DFT results

Cl6K2MnV [P2_1/c] by DFT-PBE -> magnetization M 0.2 μB/atom
SnO doped to 10^19.7 cm⁻³ with sodium and grown at 270 °C with the anion chemical potential a fraction 1 of the way from the anion-poor to the anion-rich limit by HSE (33% exact exchange) defect energies in mass action -> log₁₀ of the free-hole density n_h in cm⁻³ 19.61, log₁₀ of the concentration of compensating charges in cm⁻³ 13.99
AlRu2Ta [P4/mmm] by MACE-MPA-0 (machine-learned potential) -> frequency of the lowest Γ-point optical mode (negative values denote imaginary frequencies) 136.3 1/cm
Na7Al3O8 [P-1] by the Bethe-Salpeter equation (on r²SCAN's bands) -> first bright exciton's total oscillator strength 0.14 per nm³, singlet–triplet exchange splitting of the lowest exciton 158.8 meV, lowest bright exciton oscillator strength for optimally polarised light 0.4 per nm³, E_b^BSE (lowest singlet exciton) 0.934 eV, E(first bright exciton) − E(S_1) 22 meV, offset above S_1 of the lowest singlet exciton that is not optically dark 22 meV
BiInN3Sc [I4mm] by PET-MAD-S 1.6 (machine-learned potential) -> shear modulus (VRH average) 69.58 GPa, Hill-averaged Young's modulus 176.0 GPa, elastic stiffness c11 319.1 GPa, elastic stiffness c12 77.04 GPa, elastic stiffness c13 107.0 GPa, elastic stiffness c33 102.7 GPa
As2CSr [R-3m] by DFT (r2SCAN) -> crystal density 3.041 g/cm^3, mean NN distance 2.118 Å, a-axis lattice constant 5.050 Å, length of lattice vector c 18.50 Å, mean first-shell distance at the As site 1.755 Å
N4Si2SrZn [P-62c] by DFT (r2SCAN) -> crystal density 4.14 g/cm^3, formation energy ΔE_cp relative to the most competing phases 1 meV/atom, cohesion energy 5.15 eV atom⁻¹
BeI6Rb2Sr [Pnma] by hybrid DFT (HSE06) -> theoretical band gap E_g 4.8 eV